compound  symmetry  system  theory  result
C14H6AgN7O3  Cm  holes  r2SCAN+SOC  Seebeck coefficient at 900 K (doping 1e+18 per cm³) 722 μV/K; Seebeck coefficient at 900 K (doping 1e+19 per cm³) 527 μV/K; Seebeck coefficient at 900 K (doping 1e+20 per cm³) 327 μV/K; Seebeck coefficient at 900 K (doping 1e+21 per cm³) 113 μV/K
CaMgTe2  R-3m  -  r2SCANh  calculated least direct gap 3.58 eV; density 4.54 g/cm³; energy above competing phases 53 meV/atom
Sc6Se5  C2/m  -  r2SCAN  states at the Fermi level per eV per atom of its element (Sc 3d) 0.91; states at the Fermi level per eV per atom of its element (Se 4p) 0.049
Sc4Te5  C2/m  (201) surface  r2SCAN  work function 3.97 eV